{"formula": "vacancy-ordered double perovskite Rb₂PdI₆", "xc": "r2SCAN+rVV10", "avg. Bader charge (Rb) [e]": 0.85, "avg. Bader charge (Pd) [e]": 0.30, "avg. Bader charge (I) [e]": -0.33}
{"formula": "RbMn3O8", "sg": "C2/m", "xc": "r2SCAN+U", "avg. Bader charge (Rb) [e]": 0.91, "avg. Bader charge (Mn) [e]": 2.03, "avg. Bader charge (O) [e]": -0.87}
{"formula": "NaLiGeF6", "sg": "P312", "xc": "r2SCAN", "avg. Bader charge (Na) [e]": 0.92, "avg. Bader charge (Li) [e]": 0.92, "avg. Bader charge (Ge) [e]": 2.80, "avg. Bader charge (F) [e]": -0.77}
{"formula": "Nb₂MoIr", "sg": "P4/mmm, No. 123", "xc": "r2SCAN", "avg. Bader charge (Nb) [e]": 1.06, "avg. Bader charge (Mo) [e]": -0.34, "avg. Bader charge (Ir) [e]": -1.77}
{"formula": "Bi₅O₇F", "sg": "P1̄, No. 2", "xc": "r2SCAN+rVV10", "avg. Bader charge (Bi) [e]": 1.90, "avg. Bader charge (O) [e]": -1.24, "avg. Bader charge (F) [e]": -0.83}
{"formula": "MgZr₂Rh", "sg": "P4mm, No. 99", "xc": "r2SCAN", "avg. Bader charge (Mg) [e]": 1.42, "avg. Bader charge (Zr) [e]": 0.33, "avg. Bader charge (Rh) [e]": -2.07}
{"formula": "Ca2Au5Zn12", "sg": "R-3m", "xc": "r2SCAN", "avg. Bader charge (Ca) [e]": 1.41, "avg. Bader charge (Au) [e]": -0.70, "avg. Bader charge (Zn) [e]": 0.06}
{"formula": "ErHSe", "sg": "P6̄m2, No. 187", "xc": "r2SCAN", "avg. Bader charge (Er) [e]": 1.85, "avg. Bader charge (H) [e]": -0.62, "avg. Bader charge (Se) [e]": -1.23}
{"formula": "ScMo₂Al", "sg": "P4mm, No. 99", "xc": "r2SCAN", "avg. Bader charge (Sc) [e]": 1.35, "avg. Bader charge (Mo) [e]": -0.65, "avg. Bader charge (Al) [e]": -0.05}
{"formula": "BeAl₂SiN₄", "sg": "I4̄2m, No. 121", "xc": "r2SCAN", "avg. Bader charge (Be) [e]": 1.73, "avg. Bader charge (Al) [e]": 2.48, "avg. Bader charge (Si) [e]": 3.15, "avg. Bader charge (N) [e]": -2.46}
{"formula": "La₂MnGaO₆", "sg": "P2₁/c, No. 14", "xc": "r2SCAN+U", "avg. Bader charge (La) [e]": 2.15, "avg. Bader charge (Mn) [e]": 1.81, "avg. Bader charge (Ga) [e]": 1.99, "avg. Bader charge (O) [e]": -1.35}
{"formula": "Ba₂LaZnSe₅", "sg": "Cmc2₁, No. 36", "xc": "r2SCAN+rVV10", "avg. Bader charge (Ba) [e]": 1.45, "avg. Bader charge (La) [e]": 1.85, "avg. Bader charge (Zn) [e]": 0.75, "avg. Bader charge (Se) [e]": -1.10}
{"formula": "La₃Fe₂C₆", "sg": "P2₁/m, No. 11", "xc": "r2SCAN", "avg. Bader charge (La) [e]": 1.68, "avg. Bader charge (Fe) [e]": 0.50, "avg. Bader charge (C) [e]": -1.01}
{"formula": "CaCoAs₂O₇", "sg": "P2₁/c, No. 14", "xc": "r2SCAN+U", "avg. Bader charge (Ca) [e]": 1.67, "avg. Bader charge (Co) [e]": 1.46, "avg. Bader charge (As) [e]": 2.83, "avg. Bader charge (O) [e]": -1.26}
{"formula": "Tl4UO2(PO4)2", "sg": "P42/nmc", "xc": "r2SCAN", "avg. Bader charge (Tl) [e]": 0.82, "avg. Bader charge (U) [e]": 3.09, "avg. Bader charge (P) [e]": 3.84, "avg. Bader charge (O) [e]": -1.41}
{"formula": "ZrTa₄Ru₅", "sg": "P4/mmm, No. 123", "xc": "r2SCAN", "avg. Bader charge (Zr) [e]": 1.42, "avg. Bader charge (Ta) [e]": 1.23, "avg. Bader charge (Ru) [e]": -1.27}
{"formula": "Ca₂Au₂Sn", "sg": "C2/c, No. 15", "xc": "r2SCAN", "avg. Bader charge (Ca) [e]": 1.41, "avg. Bader charge (Au) [e]": -1.14, "avg. Bader charge (Sn) [e]": -0.53}
{"formula": "BaRhP", "sg": "P2₁3, No. 198", "xc": "r2SCAN", "avg. Bader charge (Ba) [e]": 1.25, "avg. Bader charge (Rh) [e]": -0.57, "avg. Bader charge (P) [e]": -0.68}
{"formula": "NbV₂Ga₄", "sg": "I4/mmm, No. 139", "xc": "r2SCAN", "avg. Bader charge (Nb) [e]": 0.88, "avg. Bader charge (V) [e]": 0.74, "avg. Bader charge (Ga) [e]": -0.59}
{"formula": "Cs₃ErSc₂Te₆", "sg": "C2/m, No. 12", "xc": "r2SCAN+rVV10", "avg. Bader charge (Cs) [e]": 0.75, "avg. Bader charge (Er) [e]": 1.80, "avg. Bader charge (Sc) [e]": 1.73, "avg. Bader charge (Te) [e]": -1.25}
{"formula": "CeNi₅", "sg": "P6/mmm, No. 191", "xc": "r2SCAN", "avg. Bader charge (Ce) [e]": 1.46, "avg. Bader charge (Ni) [e]": -0.29}
{"formula": "Ti₃Cr₈Al", "sg": "R3m, No. 160", "xc": "r2SCAN", "avg. Bader charge (Ti) [e]": 1.27, "avg. Bader charge (Cr) [e]": -0.58, "avg. Bader charge (Al) [e]": 0.85}
{"formula": "AgGaAl6", "sg": "P4/mmm", "xc": "r2SCAN", "avg. Bader charge (Ag) [e]": -0.79, "avg. Bader charge (Ga) [e]": -0.50, "avg. Bader charge (Al) [e]": 0.21}
{"formula": "Y₂Cu₂Si₃", "sg": "Cmcm, No. 63", "xc": "r2SCAN", "avg. Bader charge (Y) [e]": 1.62, "avg. Bader charge (Cu) [e]": -0.31, "avg. Bader charge (Si) [e]": -0.87}
{"formula": "LaMgSi3", "sg": "Cmcm", "xc": "r2SCAN", "avg. Bader charge (La) [e]": 1.37, "avg. Bader charge (Mg) [e]": 1.59, "avg. Bader charge (Si) [e]": -0.98}
{"formula": "Li2Ag2Au2InAl", "sg": "P-4m2", "xc": "r2SCAN", "avg. Bader charge (Li) [e]": 0.86, "avg. Bader charge (Ag) [e]": -0.49, "avg. Bader charge (Au) [e]": -1.39, "avg. Bader charge (In) [e]": 0.40, "avg. Bader charge (Al) [e]": 1.64}
{"formula": "Li₂ThCl₈", "sg": "C2/m, No. 12", "xc": "r2SCAN+rVV10", "avg. Bader charge (Li) [e]": 0.90, "avg. Bader charge (Th) [e]": 2.62, "avg. Bader charge (Cl) [e]": -0.55}
{"formula": "MnPdTe₆", "sg": "R3̄, No. 148", "xc": "r2SCAN+rVV10", "avg. Bader charge (Mn) [e]": 0.71, "avg. Bader charge (Pd) [e]": -0.17, "avg. Bader charge (Te) [e]": -0.09}
{"formula": "Sc4Rh2PtIn", "sg": "R-3m", "xc": "r2SCAN", "avg. Bader charge (Sc) [e]": 1.58, "avg. Bader charge (Rh) [e]": -1.68, "avg. Bader charge (Pt) [e]": -2.02, "avg. Bader charge (In) [e]": -0.93}
{"formula": "Ba₂BiMgSe₅", "sg": "Cmc2₁, No. 36", "xc": "r2SCAN+rVV10", "avg. Bader charge (Ba) [e]": 1.45, "avg. Bader charge (Bi) [e]": 1.13, "avg. Bader charge (Mg) [e]": 1.64, "avg. Bader charge (Se) [e]": -1.13}
{"formula": "Sr₃Pd₂Sn₂", "sg": "Pbcm, No. 57", "xc": "r2SCAN", "avg. Bader charge (Sr) [e]": 1.33, "avg. Bader charge (Pd) [e]": -1.04, "avg. Bader charge (Sn) [e]": -0.95}
{"formula": "Ti₄AuZn₃", "sg": "Pmma, No. 51", "xc": "r2SCAN", "avg. Bader charge (Ti) [e]": 1.07, "avg. Bader charge (Au) [e]": -1.86, "avg. Bader charge (Zn) [e]": -0.81}